Hf₂RhGa₂ intermetallic (P4/mbm) / r2SCAN / ⟨q_Bader⟩(Hf) 1.50 e / ⟨q_Bader⟩(Rh) -1.23 e / ⟨q_Bader⟩(Ga) -0.89 e
BaMg₂S₃ (barium magnesium sulfide) (Cmcm) / G0W0 with spin-orbit coupling / calculated VBM–CBM gap 3.99 eV